First-principles data

With r²SCAN, we obtain for Ni2Al5 in P63/mmc an energy of formation of -0.43 eV per atom.

Calculations on Mn4Co8Sn3Si in R-3m with PET-OMat-S (machine-learned potential) yield a lowest optical phonon at the zone centre (negative if imaginary) of 67.27 cm⁻¹.

Calculations on Sr2PdSn in Amm2 with r²SCAN yield a wavelength (dip in reflectance) of 500 nm and a reflectance (dip in reflectance) of 45 %.

With PBEsol, we obtain for MgGa2O3Se in P1 (remark: doubtful) a hole mass (harmonic mean over directions) of 1.874 m_e.

Calculations on CH4N2Se in P-421m (+2% biaxial strain in the (001) plane) with HSE06+D3 yield a computed band gap of 4.53 eV.

Calculations on BaSrAg2Sb2 in P-3m1 with r²SCAN+rVV10 yield an energy above hull of 0.0 meV/atom, a cohesive energy of 3.58 eV/atom, a density of 6.42 g/cm³ and a formation energy with spin-orbit coupling of -0.900 eV/atom.

Calculations on cubic tantalum carbide (100) on top of orthorhombic copper selenophosphate (010) with r²SCAN+rVV10 with HSE06 band edges (remark: this method failed a lab check: a barrier's change between two metals on one substrate) yield an electron barrier of 0.55 eV and a hole barrier of 0.52 eV.

Calculations on Ba2MgSnS5 in Cmc21 with r²SCAN+rVV10 yield an energy of formation of -1.63 eV per atom.